We ran r2SCAN on Sr₇Hf(BO₃)₆ in R3̄ and found that its elastic modulus c15 is 3.5 GPa.
When Ca₂SnS₄ in Ama2 is calculated with r2SCAN+rVV10, the electron DOS mass mde is 0.70 mₑ, the effective density of states for electrons at T = 300 K is 1.5e+19 cm^-3, the energy separation between the two lowest conduction bands is 0.19 eV, the hole mass is 1.4 mₑ, the valence band DOS mass is 3.0 mₑ and the VB effective density of states at 300 K is 1.3e+20 cm^-3.
We ran r2SCAN on Cr4TiC5 in R-3m and found that its total magnetic moment per atom is 0.7 μ_B/atom.
We ran HSE06 on ZrMoN₂ in Pnma and found that its volumetric mass density is 8.26 g cm⁻³ and its energy relative to competing phases is -36 meV per atom.
We ran r2SCAN+rVV10 with HSE06 band edges on cubic MgS(100) on a tetragonal In₂S₃(001) substrate and found that its valence band offset ΔEv (positive if lower in the substrate) is 0.235 eV and its conduction band offset ΔEc (positive if lower in the substrate) is 2.14 eV.
When the Fe₃CoPt₄ (110) surface in P4/mmm (5.7 Å film) is calculated with HISS, the calculated electronic band gap is 0.0 eV.
We ran r2SCAN+U on Rb₂MoCl₂F₄ in C2/m and found that its ΔHf is -2.6 eV atom⁻¹.
When Ni₄GaGe₃ in Pmc2₁ is calculated with r2SCAN+rVV10, the total magnetic moment per atom is 0.0 μ_B/atom.
When LiBa₂CuAs₂ in P6̄m2 is calculated with r2SCAN+rVV10, the nearest-neighbour bond length d(Cu–As) is 2.57 Å, the nearest-neighbour bond length d(Li–As) is 2.57 Å and the nearest-neighbour bond length d(Ba–Cu) is 3.41 Å.
We ran HSE06 on Ba2Si in Fm-3m and found that its calculated electronic band gap is 0.4 eV.
When the L21 Rh₂MnSn (221) surface is calculated with r2SCAN, the E_surf is 1.8 J/m^2.
When mobile electrons in Cu₂ZnSnSe₃S in P1 is calculated with HSE06 + SOC, the S at carrier concentration 1e+18 cm⁻³ and T = 300 K is -225 μV K⁻¹, the S at carrier concentration 1e+19 cm⁻³ and T = 300 K is -80 μV K⁻¹ and the S at carrier concentration 1e+20 cm⁻³ and T = 300 K is -45 μV K⁻¹.
We ran r2SCAN+rVV10 on Mo₂Te₃S in P3m1 and found that its CBM effective mass is 0.86 mₑ.
We ran HSE06 on the Ti₂Mo₃Si₃ (010) surface in Ibam (9.7 Å film) and found that its calculated electronic band gap is 0.0 eV.
We ran r2SCAN with HSE06 band edges on a sulfur vacancy defect (Vac_S) in CaAgScS₃ in P2₁/m (site 2e at 0.69 0.25 0.96) (remark: further charges may be stable; From another starting structure this defect rearranged the whole cell, so a lower form exists, its energies are upper limits, and its levels may be wrong) and found that its no-phonon line energy for electron trapping by the defect in charge state +2 is 1.24 eV, its relaxation energy for electron capture in charge state +2 is 0.99 eV, its mean phonon energy of the q → q − 1 electron-capture transition with q = +2 is 13 meV, its lower bound on the Huang–Rhys factor S for electron capture in charge state +2 is 78.4 and its classical nonradiative multiphonon (NMP) barrier for electron capture in charge state +2 is 0.02 eV.
We ran r2SCAN+rVV10 shifted to the HSE06 gap on TlCeS₂Cl in P2₁/m and found that its calculated absorption onset relative to the band gap is 0.37 eV, its direct absorption onset at α = 10 μm⁻¹ is 2.43 eV, its 589 nm absorption coefficient due to k-conserving transitions is 1.6 per μm and its limiting efficiency of a 0.5-micrometre-thick solar cell based on the direct absorption spectrum is 17.0 %.
We ran r2SCAN on LaNiZn3 in Cmcm and found that its shear modulus is 18.2 GPa, its Young's modulus (Y) is 50.7 GPa, its Poisson's ratio ν is 0.40, its volumetric mass density is 7.20 g cm⁻³, its K is 80.2 GPa and its AU is 2.3.
We ran r2SCAN on NaErGeO₄ in Pnma and found that its electron DOS mass mde is 0.43 mₑ, its effective density of states for electrons at T = 300 K is 7.2e+18 cm^-3, its energy separation between the two lowest conduction bands is 1.21 eV, its hole mass is 3.4 mₑ, its valence band DOS mass is 6.8 mₑ and its VB effective density of states at 300 K is 4.4e+20 cm^-3.
When the SrSnF₄ (001) surface in P4/nmm (Sn-terminated, with 2 F beneath, from the bulk band edges) is calculated with r2SCAN+rVV10, the surface ionisation energy is 5.9 eV.
We ran r2SCAN on ZrSe in Pnma and found that its absorption cross section per particle volume (C_abs/V) for a small sphere immersed in water, 400 to 700 nm is 16 μm²/μm³ and its absorption cross section per particle volume (C_abs/V) for a small sphere immersed in water, 700 to 1350 nm is 5.4 μm²/μm³.
When the (101) surface of scheelite-type LuVO4 in I41/a (9.0 Å film) is calculated with r2SCAN, the surface ionisation energy is 6.4 eV.
When Ta2Ga in P63/mmc is calculated with PET-OMat-S (machine-learned potential) (remark: without LO-TO splitting), the highest Γ-point phonon frequency is 223 cm^-1.
We ran r2SCAN+rVV10 with HSE06 band edges on F-43m GaAs(110) on Fd-3m Si(110), fit 3 (remark: this method missed its lab check) and found that its valence band offset ΔEv (positive if lower in the substrate) is 0.09 eV and its conduction band offset ΔEc (positive if lower in the substrate) is 0.28 eV. As measured, the interface of Si with GaAs has a valence band offset of 0.05 eV (Si's edge is the higher, (110) face, amorphous Si on GaAs(110), photoemission) and a conduction band offset of 0.19 eV (in size, (110) face, amorphous Si on GaAs(110), photoemission).
When Cs₂TmLuS₄ in P3̄m1 is calculated with r2SCAN+rVV10 (remark: 4f levels left out), the energy above the convex hull is 0.0 meV per atom and the volumetric mass density is 5.59 g cm⁻³.